Calculated properties

crystal  space group  system  method  κ<sub>L</sub> ∥ a (within one 100 nm grain) [W/(m·K)]  b-axis lattice thermal conductivity of a single 100 nm grain [W/(m·K)]  lattice contribution to the thermal conductivity along c within one grain of size 100 nm [W/(m·K)]
Ca<sub>3</sub>IrO<sub>6</sub>  R-3, rhombohedral  300 K  r2SCAN  4.5  4.5  4.0